Calculated properties

Crystal	Symmetry	System	Functional	Remark	Result
Ga₂ZnNi₂	P3̄m1, trigonal	-	r²SCAN	metallic, and in good metals electrons carry most of the heat	K/G 2.12; longitudinal elastic wave velocity (vl) 5.37 km s⁻¹; transverse elastic wave velocity vt 2.89 km s⁻¹; mean acoustic wave velocity 3.23 km s⁻¹; Debye temperature (ΘD) 403 K; minimal lattice thermal conductivity (k_min) 1.1 W m⁻¹ K⁻¹
Ni₂Co₄Fe₂Mn	P3m1, trigonal	lattice fixed to that of MnFe₂Co₄Pd₂	HSE	-	calculated band-gap energy 0.00 eV
GaGeO₃	P3̄1m, trigonal	temperature: 600	Boltzmann equation in the hybrid HSE06	-	average κL at 600 K (HSE06, BTE) 11.33 W m⁻¹ K⁻¹; lowest principal lattice thermal conductivity (LTC) at 600 K from an HSE06 phonon BTE calculation 8.80 W m⁻¹ K⁻¹; lattice thermal conductivity anisotropy ratio κ_max/κ_min at 600 K (BTE, HSE06) 1.43; mean frequency-normalised phonon linewidth at 600 K from HSE06 Boltzmann transport 3.00 %; fractional contribution of the wave-like channel to κph at T = 600 K (BTE, HSE06 force constants) 4.00 %
AgSrAs	P6₃/mmc, hexagonal	-	r2SCAN+rVV10	-	calculated band-gap energy 0.14 eV
Li4Cu3MnO8	R-3m	-	r2SCAN+U	-	main component Vzz of the EFG tensor at Cu 5.95 ×10²¹ V/m²; (Vxx − Vyy)/Vzz at the Cu site 0.00; Cu quadrupolar coupling magnitude 31.7 MHz; position of the highest-frequency peak in the copper NQR spectrum 15.8 MHz; main component Vzz of the EFG tensor at Mn 0.13 ×10²¹ V/m²; (Vxx − Vyy)/Vzz at the Mn site 0.00
Al₃AuPtNiZr₃	P6̄, hexagonal	-	r²SCAN	-	main component Vzz of the EFG tensor at Zr 6.45 ×10²¹ V/m²; (Vxx − Vyy)/Vzz at the Zr site 0.89; Zr quadrupolar coupling magnitude 27.4 MHz; position of the highest-frequency peak in the zirconium NQR spectrum 7.39 MHz; main component Vzz of the EFG tensor at Ni -2.50 ×10²¹ V/m²; (Vxx − Vyy)/Vzz at the Ni site 0.00
In₄HgAs₄Se	R3m, rhombohedral	shear strain of +0.75% between the [0001] and [11̄00] directions	PET-OMat-S+D3(BJ) (machine-learned potential)	-	strain energy Es 0.078 meV/atom; shearing stress (τ) 0.131 GPa
Ba2HFI2	P-4m2	-0.8% uniaxial strain along [110]	HSE	-	calculated band-gap energy 4.43 eV
Zn₂La	P6/mmm, hexagonal	-	r²SCAN	-	B0 52 GPa
OsSn₇Ag₁₆Se₁₆S₈	Pm, monoclinic	-	r2SCAN+rVV10	-	B0 49 GPa
TaCaSr₂O₆	P2₁/c, monoclinic	-	r²SCAN	-	stiffness coefficient c11 193 GPa; stiffness coefficient c12 89.0 GPa; stiffness coefficient c13 77.3 GPa; stiffness coefficient c22 187 GPa; stiffness coefficient c23 69.8 GPa; stiffness coefficient c33 196 GPa
AuRb₂Br₃Cl	Amm2, orthorhombic	-	r²SCAN	-	calculated band-gap energy 0.00 eV